When Ba2MgBi2 (Cmc21) is calculated with HSE06 with spin–orbit coupling, the undoped Seebeck coefficient (c, 300 K) is -707 μV/K, the undoped Seebeck coefficient (c, 600 K) is -315 μV/K and the undoped Seebeck coefficient (c, 900 K) is -177 μV/K.
We ran HSE on CsGdHgSe3 (Cmcm) (at the r2SCAN+rVV10 geometry) and found that its calculated band gap is 2.4 eV. In the lab, it shows a band gap of 2.53 eV (orthorhombic, single crystal, (001) face).